First-principles data

Formula & Space group & Method & Result \\
\hline
Ba5Nb4O15 & P-3m1 & GGA-PBEsol & volume of the conventional unit cell 337.9 Å³; number of atoms in the cell 24; volume per atom 14.08 Å³ \\
MoIrCuAl6 & I4mm & PET-OMat-S (machine-learned potential) & cell volume V 312.0 Å³; number of formula units Z 2 \\
PtGeSTe & R3m & r²SCAN & conventional cell volume (hexagonal axes) 241.7 Å³; number of atoms in the cell 12 \\
Li8PbO6 & R-3 & r²SCAN & conventional cell volume (hexagonal axes) 412.6 Å³; number of atoms in the cell 45; volume per atom 9.170 Å³ \\
Ti2Si3 & Fdd2 & GGA-PBEsol & cell volume V 555.5 Å³; number of atoms in the cell 40; volume per atom 13.89 Å³ \\
YIr2Al9 & I41/amd & r²SCAN & volume of the conventional unit cell (48 atoms) 783.4 Å³ \\
Fe3Al2Si4 & Cmcm & RPBE & cell volume (36 atoms) 458.3 Å³; volume per atom 12.73 Å³ \\
W2Ru5Ni & Amm2 & GGA-PBEsol & volume of the conventional unit cell (16 atoms) 216.2 Å³ \\
AlBAs2 & R3m & r²SCAN & cell volume (hexagonal axes, Z = 6) 437.0 Å³ \\
Mg8Nb7O24(PO4) & P1 & r2SCANh & cell volume V 549.6 Å³; number of atoms in the cell 44 \\
LiCrSi2O6 pyroxene & C2/c & PBE+U & cell volume V 426.0 Å³; number of atoms in the cell 40; volume per atom 10.65 Å³ \\
Cr2N & P21/c & r²SCAN & conventional cell volume 62.88 Å³; number of formula units Z 2; volume per atom 10.48 Å³ \\
Sc5Zr3N8 & R-3m & r²SCAN & unit cell volume (hexagonal axes) 557.8 Å³; number of atoms in the cell 48 \\
Sr2FeNiO5 & Fmm2 & PBE+U & volume of the unit cell (Z = 8) 1007 Å³ \\
PdNi2AgIn6 & Pm & SevenNet-0 (machine-learned potential) & cell volume 200.1 Å³; number of atoms in the cell 10 \\
rock-salt InAs & Fm-3m & GAM & unit-cell volume (Z = 4) 206.6 Å³; volume per atom 25.83 Å³ \\
tetragonal SrNbO3 & - & r²SCAN & unit cell volume (20 atoms) 261.9 Å³ \\
GaAs & - & GFN1-xTB (tight binding) & cell volume 192.7 Å³; number of atoms in the cell 8; volume per atom 24.09 Å³ \\
Ca2OS & R-3m & optB88-vdW & unit cell volume (hexagonal axes) 217.7 Å³; number of formula units Z 3 \\
WSTe & P63mc & PBE+D3(BJ) & unit cell volume 122.4 Å³; number of atoms in the cell 6 \\
Co2Ni4In2BC & I4/mmm & SevenNet-l3i5 (machine-learned potential) & unit cell volume 231.8 Å³; number of atoms in the cell 20 \\
GaAl2BN4 & Pm & GGA-PBEsol & unit cell volume 75.99 Å³; number of atoms in the cell 8 \\
Cu3Au-type PtCu3 & - & r2SCAN+D3 & cell volume (Z = 1) 49.00 Å³; volume per atom 12.25 Å³ \\
Sb6O13 & Cm & r²SCAN & volume of the conventional unit cell 560.5 Å³; number of formula units Z 2 \\
Sr2Zn2HgAl & P-6m2 & SG4 & unit cell volume (Z = 1) 153.6 Å³ \\
Ti5C4O & I4/m & r²SCAN & cell volume V 201.0 Å³; number of atoms in the cell 20 \\
Ti2Bi5S12 & C2/m & GGA-PBEsol & unit cell volume 892.3 Å³; number of formula units Z 2 \\
ZrAg & Pm-3m & DFT-LDA & volume of the conventional unit cell 37.96 Å³; number of atoms in the cell 2 \\
BiSb7 & R3m & GGA-PBEsol & unit cell volume (hexagonal axes, Z = 3) 736.8 Å³ \\
Cu4Lu4Se7S & Imm2 & PET-MAD-S 1.6 (machine-learned potential) & cell volume 798.0 Å³; number of formula units Z 2; volume per atom 24.94 Å³ \\
LaYGa2 & Amm2 & optPBE-vdW & unit cell volume 210.8 Å³; number of formula units Z 2; volume per atom 26.36 Å³ \\
Hg2V2O7 & C2/m & PET-OMAD-S (machine-learned potential) & conventional cell volume (22 atoms) 319.4 Å³ \\